Simulation summary

When K₂NiH₄ in I4/mmm, tetragonal is calculated with PET-MAD-S 1.6 (machine-learned potential), the volume of the conventional unit cell (14 atoms) is 237.1 Å³.
When In₅AsP₄ in I-4, tetragonal is calculated with r2SCAN+rVV10, the unit cell volume is 519.6 Å³ and the number of formula units Z is 2.
We ran r2SCAN+D3(BJ) on AlBNAs in P-6m2 and found that its unit cell volume (Z = 1) is 67.17 Å³.
We ran PBEsol on MgZnO₂ in P3m1, trigonal and found that its unit-cell volume (4 atoms) is 47.42 Å³.
When hexagonal dinickel silicide is calculated with PBEsol, the unit cell volume (6 atoms) is 64.06 Å³.
We ran PBEsol on Pt₈Si in Cmmm, orthorhombic and found that its cell volume V (18 atoms) is 272.7 Å³.
We ran PBE on niobium monoarsenide in I4₁md, tetragonal and found that its volume of the conventional unit cell (Z = 4) is 141.4 Å³ and its volume per atom is 17.68 Å³.
We ran r2SCAN on Zr₃S₂ in P-62m, hexagonal and found that its unit cell volume (Z = 1) is 100.0 Å³.
We ran r2SCAN on SrMnCoSi₂ in P4/mmm, tetragonal and found that its conventional cell volume is 353.4 Å³, its number of atoms in the cell is 20 and its volume per atom is 17.67 Å³.
We ran PET-MAD-S 1.6 (machine-learned potential) on Sb₃GaAs₄ in R3m, rhombohedral and found that its cell volume V (hexagonal axes, Z = 3) is 788.7 Å³ and its volume per atom is 32.86 Å³.
When BaSrPb6 in Fm-3m is calculated with PBE+D3(BJ), the conventional cell volume is 1040 Å³ and the number of formula units Z is 4.
When SrCa₄MgO₆ in C2/m, monoclinic is calculated with SevenNet-l3i5+D3(BJ) (machine-learned potential), the cell volume is 326.7 Å³ and the number of atoms in the cell is 24.
When Zr₅Ti₄Ir₄ in I4/m, tetragonal is calculated with PET-OMat-S (machine-learned potential), the cell volume is 491.2 Å³ and the number of atoms in the cell is 26.
When Ga₄TeSeS₂ in Pm, monoclinic is calculated with rVV10, the volume of the unit cell is 206.2 Å³, the number of formula units Z is 1 and the volume per atom is 25.78 Å³.
We ran r2SCAN on Cs₂Hf₇O₁₅ in C2/m, monoclinic and found that its unit cell volume (96 atoms) is 1565 Å³.
When BaSrTiS₄ in P2₁/m, monoclinic is calculated with MACE-MPA-0 (machine-learned potential), the unit cell volume (Z = 2) is 395.1 Å³ and the volume per atom is 28.22 Å³.
When fcc iridium is calculated with SCAN, the unit cell volume is 54.38 Å³, the number of atoms in the cell is 4 and the volume per atom is 13.59 Å³.
When WVO₄ in Cmmm, orthorhombic is calculated with PBEsol, the unit-cell volume (Z = 2) is 124.8 Å³ and the volume per atom is 10.40 Å³.
We ran HSE06 on Al₂PAs in P-4m2, tetragonal and found that its unit cell volume is 86.48 Å³ and its number of formula units Z is 1.
When InNbO4 in I41md is calculated with r2SCAN+rVV10, the unit cell volume (Z = 4) is 294.3 Å³ and the volume per atom is 12.26 Å³.
When MoRu₃ in P6₃/mmc, hexagonal is calculated with HISS, the unit cell volume (8 atoms) is 108.3 Å³ and the volume per atom is 13.54 Å³.
We ran rVV10 on Mo₅S₆Se₄ in Cm, monoclinic and found that its cell volume V (30 atoms) is 589.7 Å³ and its volume per atom is 19.66 Å³.
We ran r2SCAN on LuIr₃Be₂ in P6/mmm, hexagonal and found that its unit cell volume is 84.54 Å³, its number of formula units Z is 1 and its volume per atom is 14.09 Å³.
When Rb₂Cd₂F₄BrCl in I4mm, tetragonal is calculated with vdW-DF3-opt2, the cell volume V is 472.4 Å³, the number of formula units Z is 2 and the volume per atom is 23.62 Å³.
We ran PET-OMat-S (machine-learned potential) on MnCo₂Ga₈ in Cmmm, orthorhombic and found that its volume of the conventional unit cell (22 atoms) is 360.7 Å³.
When BaCaBiBr in R-3m, rhombohedral is calculated with PBEsol, the conventional cell volume (hexagonal axes) is 916.8 Å³, the number of formula units Z is 6 and the volume per atom is 38.20 Å³.
We ran r2SCAN on LiCu₂Ga₄ in P4/mmm, tetragonal and found that its unit cell volume is 102.1 Å³ and its number of atoms in the cell is 7.
We ran LDA on Ti₂SnS₅Se in P3m1, trigonal and found that its unit cell volume is 174.2 Å³, its number of formula units Z is 1 and its volume per atom is 19.36 Å³.
When EuAg₅ in F-43m, cubic is calculated with HISS, the cell volume V is 511.9 Å³ and the number of atoms in the cell is 24.
When PdPt₂Sb₂ in R-3m, rhombohedral is calculated with r2SCAN, the cell volume (hexagonal axes) is 299.1 Å³, the number of atoms in the cell is 15 and the volume per atom is 19.94 Å³.
When thorium orthogermanate in I4₁/amd, tetragonal is calculated with r2SCAN, the volume of the conventional unit cell (24 atoms) is 345.4 Å³.
We ran PBEsol on B2 MoW and found that its unit cell volume is 31.04 Å³ and its number of formula units Z is 1.